Laboratory data

- Sr (cubic, Fm-3m, 4 atoms per cell): unit cell volume (measured) 225.5 Å³, or 56.38 Å³ per atom